Simulation summary

rev-vdW-DF2 predicts that zinc-blende ZnTe has a theoretical Eg (direct) of 1.04 eV. Experimentally, it has a band gap of 2.26 eV (bulk). G0W0 from r2SCAN, plus r2SCAN's shift by spin-orbit coupling predicts that monoclinic dibismuth trimolybdenum dodecaoxide [P2_1/c] (r2SCAN-optimized structure) has a theoretical Eg (direct) of 4.01 eV. Experimentally, it has a band gap of 2.88 eV. DFT-HSE06 predicts that Na3Tl3FeO8 [C2/m] has a theoretical Eg (direct) of 1.99 eV and a bandgap calculated with spin–orbit coupling (SOC) of 2.00 eV. DFT-HSE06 predicts that monoclinic Ca4S3Cl2 [C2/m] has a theoretical Eg (direct) of 4.29 eV and a bandgap calculated with spin–orbit coupling (SOC) of 4.02 eV. DFT-HSE06 predicts that cubic Cu3Sn2Si3P6 [I-43m] has a theoretical Eg (direct) of 0.54 eV. DFT-HSE06 predicts that HgInPSe [R3m] has a theoretical Eg (direct) of 0.64 eV and a bandgap calculated with spin–orbit coupling (SOC) of 0.54 eV. DFT-HSE06 predicts that monoclinic In3SbS6 [P2_1/m] has a theoretical Eg (direct) of 2.31 eV, a bandgap calculated with spin–orbit coupling (SOC) of 2.24 eV and a theoretical direct band gap with SOC of 2.28 eV. DFT-r2SCAN gives orthorhombic SrAg2SiS4 [I222] a theoretical Eg (direct) of 1.56 eV. r2SCANh gives monoclinic K3Nb2AsSe11 [Cc] (using the r2SCAN-rVV10 relaxed structure) a theoretical Eg (direct) of 2.02 eV. r2SCAN+rVV10 predicts that C4H6I2S3 [P21/c] has a theoretical Eg (direct) of 2.12 eV and a bandgap calculated with spin–orbit coupling (SOC) of 1.95 eV. DFT-r2SCAN gives monoclinic TiV2WO10 [Pc] a theoretical Eg (direct) of 2.39 eV. r2SCAN+U predicts that rhombohedral Li8NpO6 [R-3] has a theoretical Eg (direct) of 2.67 eV and a bandgap calculated with spin–orbit coupling (SOC) of 2.57 eV. DFT-HSE06 gives rhombohedral NaTa(BO3)2 [R-3] a theoretical Eg (direct) of 6.04 eV. DFT-HSE06 predicts that Pb(SCN)Cl [Pnma] has a theoretical Eg (direct) of 4.02 eV, a bandgap calculated with spin–orbit coupling (SOC) of 3.34 eV and a theoretical direct band gap with SOC of 3.38 eV. DFT-HSE06 gives tetragonal SnGe4Si5 [I-4] a theoretical Eg (direct) of 1.70 eV, a calculated density of 4.09 g/cc and an energy relative to competing phases of 37 meV atom⁻¹. DFT-HSE06 gives orthorhombic Ni2FeO2(BO3) [Pbam] a theoretical Eg (direct) of 2.83 eV.